Calculated properties

According to r2SCAN meta-GGA, a native O interstitial (O$_\text{i}$) in hexagonal La$_2$O$_3$ (P$\bar{3}$m1) (remark: the host may rearrange around O_i(+2)) has a metastable transition level ε(+/2+) measured from the VBM of 0.08 eV.

At the HSE06 hybrid DFT level, a Hf–O defect pair (Hf$_\text{Ga}$–O$_\text{i}$) in beta-Ga$_2$O$_3$ (C2/m) shows a metastable transition level ε(0/+) measured from the VBM of 2.61 eV, a metastable transition level ε(0/+) measured down from the CBM of 1.57 eV, a metastable transition level ε(-/0) measured from the VBM of 2.25 eV and a metastable transition level ε(-/0) measured down from the CBM of 1.93 eV.

According to HSE06 hybrid DFT, N in an interstitial position (N$_\text{i}$) in m-HfO$_2$ (remark: N_i(-3) can rearrange into a lower defect; the host may rearrange around N_i(-3); N_i can rearrange into a lower defect) has a metastable transition level ε(3-/2-) measured from the VBM of 3.04 eV and a metastable transition level ε(3-/2-) measured down from the CBM of 2.65 eV.

According to HSE06 hybrid DFT, a F–F defect pair (F$_\text{i}$–F$_\text{i}$) in quartz (SiO$_2$) (P3$_2$21) has a metastable transition level ε(2-/-) measured from the VBM of 3.05 eV and a metastable transition level ε(2-/-) measured down from the CBM of 4.73 eV.

According to PBE0, Al on Hf's site next to W on Hf's site in HfZrO4 (Pc) (an ordered alloy) has a metastable transition level ε(3-/2-) measured from the VBM of 5.56 eV.

At the HSE06 hybrid DFT level, a vacancy–H defect pair (V$_\text{O}$–H$_\text{i}$) in wurtzite ZnO (P6$_3$mc) shows a metastable transition level ε(2+/3+) measured from the VBM of 1.59 eV and a metastable transition level ε(2+/3+) measured down from the CBM of 0.94 eV.

According to HSE06 hybrid DFT, a Cl–N defect pair (ClO–NO) in monoclinic ZrO$_2$ (P2$_1$/c) (remark: the host may rearrange around Cl_O–N_O(+2)) has a metastable transition level ε(+/2+) measured from the VBM of 2.19 eV and a metastable transition level ε(+/2+) measured down from the CBM of 3.02 eV.

At the HSE06 hybrid DFT level, a C–Si defect pair (CO–SiAl) in α-Al$_2$O$_3$ (R$\bar{3}$c) (remark: the host may rearrange around C_O–Si_Al(+7); C_O–Si_Al(+7) may not be converged) shows a metastable transition level ε(6+/7+) measured from the VBM of 1.45 eV and a metastable transition level ε(6+/7+) measured down from the CBM of 6.66 eV.

At the r2SCAN meta-GGA level, a Li–H defect pair (Li$_\text{Al}$–H$_\text{i}$) in 2H-AlN shows a metastable transition level ε(3-/2-) measured from the VBM of 3.00 eV.

According to r2SCAN meta-GGA, P on N's site next to interstitial N in wurtzite GaN (P63mc) (remark: P_N–N_i(+3) has rearranged away from the named sites) has a metastable transition level ε(3+/4+) measured from the VBM of -0.31 eV and a metastable transition level ε(2+/3+) measured from the VBM of 1.14 eV.

According to HSE06 hybrid DFT, F on O's site next to F on O's site in α-quartz GeO2 (P3121) has a metastable transition level ε(+/2+) measured from the VBM of 3.75 eV, a metastable transition level ε(+/2+) measured down from the CBM of 1.71 eV, a metastable transition level ε(0/+) measured from the VBM of 2.53 eV, a metastable transition level ε(0/+) measured down from the CBM of 2.94 eV, a metastable transition level ε(2-/-) measured from the VBM of 4.96 eV and a metastable transition level ε(2-/-) measured down from the CBM of 0.51 eV.

According to HSE06 hybrid DFT, a B–vacancy defect pair (BGa–VAs) in ZB GaAs (remark: the host may rearrange around B_Ga–v_As(-1); B_Ga–v_As can rearrange into a lower defect) has a metastable transition level ε(-/0) measured from the VBM of 0.96 eV and a metastable transition level ε(-/0) measured down from the CBM of 0.39 eV.